| crystal | space group | method | result |
|---|---|---|---|
| tetragonal InGaBi$_{2}$ | P-4m2 | PBE | unit cell volume 147.3 Å³; number of formula units Z 1; volume per atom 36.82 Å³ |
| R-niobium pentoxide | - | r2SCAN | unit cell volume (Z = 2) 196.3 Å³ |
| Y3Ga2N5 | R-3m | MACE-MPA-0 (machine-learned potential) | unit cell volume (hexagonal axes) 384.4 Å³; number of formula units Z 3; volume per atom 12.81 Å³ |
| Heusler MnCo$_{2}$Si | - | r2SCAN | unit cell volume (16 atoms) 174.1 Å³ |
| Mg2La3In4 | C2/m | PET-OMAD-S (machine-learned potential) | unit cell volume (Z = 2) 484.6 Å³; volume per atom 26.92 Å³ |
| tetragonal Pb$_{4}$SnTe$_{5}$ | I4/mmm | GFN1-xTB (tight binding) | unit cell volume 583.4 Å³; number of formula units Z 2 |
| monoclinic In$_{2}$Ga$_{3}$P$_{5}$ | C2 | GFN1-xTB (tight binding) | unit cell volume 472.6 Å³; number of formula units Z 2; volume per atom 23.63 Å³ |
| ilmenite-type manganese metastannate | - | MACE-MPA-0 (machine-learned potential) | unit cell volume (hexagonal axes, 30 atoms) 377.6 Å³; volume per atom 12.59 Å³ |
| tetragonal sodium ferrite (NaFeO$_{2}$) | I-42d | r2SCAN+U | unit cell volume 215.0 Å³; number of atoms in the cell 16 |
| trigonal AuGaSe$_{2}$ | P3m1 | LDA | unit cell volume (4 atoms) 97.76 Å³; volume per atom 24.44 Å³ |
| monoclinic Cu$_{2}$Ni$_{3}$S$_{4}$ | C2 | r2SCAN+rVV10 | unit cell volume (Z = 2) 270.5 Å³ |
| cubic AgAl$_{7}$ | Fm-3m | N12 | unit cell volume 508.1 Å³; number of atoms in the cell 32 |
| spinel ZnCo$_{2}$S$_{4}$ | - | HSEsol | unit cell volume (56 atoms) 854.6 Å³ |
| monoclinic Ge$_{2}$SiN$_{4}$ | Cc | PET-MAD-S 1.6 (machine-learned potential) | unit cell volume 297.8 Å³; number of atoms in the cell 28 |
| tetragonal ordered ZnSn$_{0.5}$Si$_{0.5}$As$_{2}$ | I-4 | PBEsol | unit cell volume 369.6 Å³; number of atoms in the cell 16 |
| monoclinic SbO$_{2}$F | C2/c | HSE06 | unit cell volume 205.4 Å³; number of formula units Z 4 |
| tetragonal barium metaplumbate | I4/mcm | Hartree-Fock+SOC | unit cell volume (Z = 4) 306.6 Å³ |
| orthorhombic Rh$_{2}$Pt$_{7}$ | Fmmm | HISS | unit cell volume (Z = 4) 528.5 Å³ |
| Na3CaFe2(PO4)3 | R-3c | r2SCAN+U | unit cell volume (hexagonal axes, Z = 6) 1508 Å³ |
| rhombohedral KScTe$_{2}$ | R-3m | r2SCAN+rVV10 | unit cell volume (hexagonal axes) 383.4 Å³; number of atoms in the cell 12 |
| monoclinic InCuO | C2/m | PBE | unit cell volume 435.7 Å³; number of formula units Z 8; volume per atom 18.15 Å³ |
| monoclinic BaCo(SeO$_{3}$)$_{2}$ | C2/c | r2SCAN+U | unit cell volume (40 atoms) 662.0 Å³; volume per atom 16.55 Å³ |
| monoclinic Sc$_{3}$In$_{2}$AlN$_{6}$ | Cm | SevenNet-l3i5+D3(BJ) (machine-learned potential) | unit cell volume 272.7 Å³; number of atoms in the cell 24 |
| orthorhombic Cs$_{3}$TaS$_{2}$Se$_{2}$ | Fmm2 | HSE06 | unit cell volume (Z = 4) 1283 Å³ |
| rhombohedral InGa$_{4}$As$_{2}$Sb$_{3}$ | R3m | PBEsol | unit cell volume (hexagonal axes) 818.3 Å³; number of formula units Z 3; volume per atom 27.28 Å³ |
| Pb2Cd6S7Se | P3m1 | PBEsol | unit cell volume 437.8 Å³; number of formula units Z 1 |
| KAlGe | P-6m2 | MACE-MPA-0 (machine-learned potential) | unit cell volume (Z = 1) 86.88 Å³ |
| hexagonal ScNi$_{5}$ | P6/mmm | MACE-MPA-0 (machine-learned potential) | unit cell volume 77.60 Å³; number of formula units Z 1; volume per atom 12.93 Å³ |
| monoclinic Rb$_{3}$AlO$_{3}$ | C2/m | r2SCAN | unit cell volume 544.3 Å³; number of formula units Z 4 |
| rhombohedral Pt$_{4}$Cu$_{3}$ | R3 | EAM (force field) | unit cell volume (hexagonal axes, Z = 3) 275.9 Å³ |
| NdNiAl2 | Cmcm | SevenNet-l3i5 (machine-learned potential) | unit cell volume 308.3 Å³; number of atoms in the cell 16 |
| Zr4Zn2In5 | P2/m | PBEsol | unit cell volume 222.9 Å³; number of formula units Z 1 |